Calculated properties

When the W-Co compound WCo4 (space group I4/m) is calculated with SevenNet-l3i5 (machine-learned potential), the volume of the conventional unit cell (10 atoms) is 116.3 Å³ and the volume per atom is 11.63 Å³.

We ran DFT-r2SCAN on the calcium bismuth oxide CaBi2O6 (space group I4/m) and found that its volume of the conventional unit cell (Z = 8) is 1269 Å³.

When the silver iron palladium oxide Ag3FePd3O8 (space group C2/m) is calculated with r²SCAN+U, the volume of the conventional unit cell is 413.4 Å³ and the number of formula units Z is 2.

When tetragonal barium titanate is calculated with MS2, the volume of the conventional unit cell (Z = 1) is 64.20 Å³.

When TaNiAs2 (space group Pnma) is calculated with DFT-r2SCAN, the volume of the conventional unit cell (16 atoms) is 258.1 Å³.

We ran DFT-PBE on lithium aluminum selenide (LiAlSe2) (space group I-42d) and found that its volume of the conventional unit cell (16 atoms) is 379.2 Å³.

When HfSiC2 (space group R3m) is calculated with DFT-PBEsol, the volume of the conventional unit cell (hexagonal axes, 12 atoms) is 155.4 Å³.

When the Sc-Co-Ni-Zn compound Sc3CoNiZn (space group I4/mmm) is calculated with DFT-r2SCAN (remark: doubtful: the cells may be in different spin or electronic states, so their differences needn't come from the stated change), the volume of the conventional unit cell is 390.7 Å³ and the number of atoms in the cell is 24.

When Ge2SiO6 (space group Ibam) is calculated with DFT-r2SCAN, the volume of the conventional unit cell is 541.4 Å³ and the number of formula units Z is 4.

When nitrogen dioxide (NO2) (space group Im-3) is calculated with DFT (LDA), the volume of the conventional unit cell is 388.7 Å³ and the number of atoms in the cell is 36.

When the thallium tungsten oxide TlW2O6 (space group Ima2) is calculated with DFT-r2SCAN, the volume of the conventional unit cell is 549.4 Å³ and the number of formula units Z is 4.

We ran DFT-r2SCAN on ZnTlB5O10 (space group P21/c) and found that its volume of the conventional unit cell is 615.4 Å³ and its number of atoms in the cell is 68.

We ran SevenNet-l3i5 (machine-learned potential) on VMnSb2O8 (space group Cmmm) and found that its volume of the conventional unit cell is 280.4 Å³ and its number of formula units Z is 2.

We ran DFT-PBE on sodium disulfide (NaS) (space group P63/mmc) and found that its volume of the conventional unit cell (4 atoms) is 112.4 Å³.

We ran DFT-PBE on eta-Ni6W6C and found that its volume of the conventional unit cell (104 atoms) is 1300 Å³.

When Y2AsO2 (space group I4/mmm) is calculated with DFT-HSE06, the volume of the conventional unit cell (Z = 2) is 181.8 Å³.

When CrSi (space group P213) is calculated with DFT-r2SCAN, the volume of the conventional unit cell (Z = 4) is 98.72 Å³ and the volume per atom is 12.34 Å³.

When the zirconium cadmium nitride Zr2CdN (space group Cmcm) is calculated with DFT-r2SCAN, the volume of the conventional unit cell (Z = 4) is 272.3 Å³.

We ran DFT-r2SCAN on the Y-Zn-Sn compound YZnSn (space group P63/mmc) and found that its volume of the conventional unit cell is 277.7 Å³, its number of atoms in the cell is 12 and its volume per atom is 23.14 Å³.

We ran DFT (LDA) on vacancy-ordered double perovskite cesium tellurium bromide and found that its volume of the conventional unit cell is 1177 Å³ and its number of formula units Z is 4.

We ran EAM (force field) on the Fe-Ni-Pd compound FeNi5Pd (space group Imm2) and found that its volume of the conventional unit cell is 163.3 Å³, its number of atoms in the cell is 14 and its volume per atom is 11.67 Å³.

When VNb2Mn3 (space group P4/mmm) is calculated with DFT-r2SCAN, the volume of the conventional unit cell is 80.24 Å³ and the number of formula units Z is 1.

When the Eu-Cu-Ga compound Eu2Cu3Ga5 (space group P-4m2) is calculated with PBE+U, the volume of the conventional unit cell is 195.5 Å³, the number of atoms in the cell is 10 and the volume per atom is 19.55 Å³.

When the zirconium titanium gallium nitride ZrTi5Ga2N2 (space group Amm2) is calculated with DFT-r2SCAN, the volume of the conventional unit cell is 282.9 Å³ and the number of formula units Z is 2.

When the scandium gallium oxide ScGa3O6 (space group R3) is calculated with MACE-MPA-0 (machine-learned potential), the volume of the conventional unit cell (hexagonal axes) is 314.4 Å³ and the number of formula units Z is 3.

We ran DFT-r2SCAN on the Sc-Fe-Zn compound ScFe4Zn (space group P63mc) and found that its volume of the conventional unit cell is 166.2 Å³, its number of atoms in the cell is 12 and its volume per atom is 13.85 Å³.

When rock-salt CsF (space group Fm-3m) is calculated with PET-OMat-S (machine-learned potential), the volume of the conventional unit cell is 229.0 Å³ and the number of formula units Z is 4.

We ran r²SCAN+rVV10 on CClF3 (space group R3m) and found that its volume of the conventional unit cell (hexagonal axes, 15 atoms) is 236.4 Å³ and its volume per atom is 15.76 Å³.

When the cesium rubidium calcium arsenide Cs4RbCa2As3 (space group I4/mmm) is calculated with AM05, the volume of the conventional unit cell (20 atoms) is 767.8 Å³.

When beta-lithium aluminide is calculated with PET-OMATPES (a learned potential that was trained on r²SCAN), at its own relaxed structure and not DFT's, the volume of the conventional unit cell (16 atoms) is 251.8 Å³.

We ran DFT-r2SCAN on CaPtGa2 (space group Cmcm) and found that its volume of the conventional unit cell is 305.3 Å³ and its number of atoms in the cell is 16.

We ran r²SCAN+rVV10 on Hf4CsSi6Te2 (space group Cmmm) and found that its volume of the conventional unit cell is 534.0 Å³, its number of atoms in the cell is 26 and its volume per atom is 20.54 Å³.